{"compound": "LaBa4O5", "space_group": "I4", "method": "HSEsol", "electronic DOS in a window of about ±0.2 eV centered on the Fermi energy [states/eV per atom]": 0.186}